Calculated properties

Crystal & Symmetry & Method & Result \\
\hline
barium strontium zirconium oxide BaSr$_{3}$Zr$_{4}$O$_{12}$ & Pm, No. 6 & DFT-r2SCAN & isochoric heat capacity (50 K) 82 J/(mol K); isochoric heat capacity (100 K) 202 J/(mol K); isochoric heat capacity (200 K) 346 J/(mol K); isochoric heat capacity (298 K) 412 J/(mol K); isochoric heat capacity (600 K) 472 J/(mol K); isochoric heat capacity (1000 K) 488 J/(mol K) \\
lanthanum aluminum germanide La$_{2}$Al$_{3}$Ge & Pmm2, No. 25 & DFT-r2SCAN & energy above hull 2 meV/atom; cohesive energy 4.42 eV/atom; states at Fermi level 0.38 per eV per atom; unenhanced Sommerfeld coefficient 5.40 mJ/(mol K²); density 4.85 g/cm³ \\